Sr3N2 (R-3c) / CAM-B3LYP / computed smallest direct gap: 3.893 eV
MnB4 (P21/c) / revPBE / isotropic shear modulus: 234 GPa / isotropic Young's modulus: 543 GPa / isotropic Poisson's ratio: 0.159 / elastic constant C11: 508 GPa / elastic constant C12: 84.0 GPa / elastic constant C13: 97.8 GPa
triclinic NbH₁₀C₄OS₂Cl₃ (P1) / r2SCAN+rVV10 / gap slope with pressure: -55.6 meV/GPa / computed gap slope with log volume: 0.64 eV / computed least direct gap slope with log volume: 0.46 eV / hydrostatic bulk modulus: 11.5 GPa
In3AsTeSe2 (Cm), electrons / r2SCAN + spin-orbit coupling (remark: The undoped crystal's own electrons and holes change the coefficient by 10 μV/K or more up to 10¹⁸ per cm³ at 900 K, and the second set's often at heavier doping and lower temperature too. Those values hang on the gap, and on giving electrons and holes the same relaxation time. r2SCAN usually makes a gap too narrow. HSE06 gives these bands a gap of 1.10 eV) / Seebeck coefficient at 600 K (doping 1e+18 per cm³): -313 μV/K / Seebeck coefficient at 600 K (doping 1e+19 per cm³): -141 μV/K / Seebeck coefficient at 600 K (doping 1e+20 per cm³): -61 μV/K
orthorhombic MoAl (Pmma) / revTPSS (remark: doubtful: it includes the strain energy of another functional's geometry) / energy of formation: -0.11 eV per atom
orthorhombic Ba₂U(SH)S₄ (Cmc2₁) / r2SCAN+rVV10 / sizes of spin moments (with spin-orbit coupling, U): 1.03 μB
monoclinic Au₈In₃Ge₂ (C2/m) / r2SCAN / unscreened plasma energy of free electrons: 4.92 eV / least unscreened plasma energy over polarisations: 4.68 eV / lowest plasmon: 10.82 eV / plasmonic quality −ε1/ε2 at 633 nm: 0.86 / sunlight absorbed by an opaque piece: 26 % / daylight through a 10 nm film: 21 %
monoclinic AgRuF₅ (C2/c) / r2SCAN / energy of formation: -1.78 eV per atom
RbKF2 (R-3m) / r2SCAN / computed band gap: 6.64 eV
BiAl2S4 (P4/nnc), at 600 K / r2SCAN / median free path (heat carriers): 28 nm / median speed (heat carriers): 2.1 km/s / median lifetime (heat carriers): 17 ps
orthorhombic AuGeTe (Pmn2₁) / r2SCAN+rVV10 / plasma frequency: 3.72 eV / rms Fermi velocity: 6.62 ×10⁵ m/s / resistivity times mean free path: 25.5 ×10⁻¹⁶ Ω m² / lowest plasma frequency: 1.42 eV / highest plasma frequency: 5.02 eV / resistivity times mean free path along best axis: 15.6 ×10⁻¹⁶ Ω m²
tetragonal BaSr₂CaPd (P4/mmm) / r2SCAN / absorption of a small sphere in water (400 to 700 nm): 46 μm²/μm³ / absorption of a small sphere in water (700 to 1350 nm): 9.4 μm²/μm³